Computed values

When Rh2SiSb (P21/m) is calculated with r2SCAN, the absorption cross section per unit volume of a small sphere in water from 400 to 700 nm is 12 μm²/μm³ and the absorption cross section per unit volume of a small sphere in water from 700 to 1350 nm is 4.1 μm²/μm³. We ran r2SCAN on AuPd9Nb2 (P4/mmm) and found that its absorption cross section per unit volume of a small sphere in water from 400 to 700 nm is 8.7 μm²/μm³ and its absorption cross section per unit volume of a small sphere in water from 700 to 1350 nm is 2.3 μm²/μm³. When Y3NiIn2Ga3 (P-62m) is calculated with r2SCAN, the absorption cross section per unit volume of a small sphere in water from 400 to 700 nm is 13 μm²/μm³ and the absorption cross section per unit volume of a small sphere in water from 700 to 1350 nm is 4.6 μm²/μm³. When ordered Ba0.5Sr0.5CuSn2 (Amm2) is calculated with r2SCAN, the absorption cross section per unit volume of a small sphere in water from 400 to 700 nm is 18 μm²/μm³ and the absorption cross section per unit volume of a small sphere in water from 700 to 1350 nm is 7.5 μm²/μm³. When Ga2PtSr2 (C2/m) is calculated with r2SCAN, the absorption cross section per unit volume of a small sphere in water from 400 to 700 nm is 34 μm²/μm³ and the absorption cross section per unit volume of a small sphere in water from 700 to 1350 nm is 6.0 μm²/μm³.